{"compound": "CHfN2Zr2", "space_group": "#71", "method": "MACE-MPA-0 (machine-learned potential)", "unit cell volume (Z = 2) [Å³]": 147.2}
{"compound": "CoGePtSi", "space_group": "#6", "method": "BLYP", "unit cell volume (8 atoms) [Å³]": 122.2, "volume per atom [Å³]": 15.27}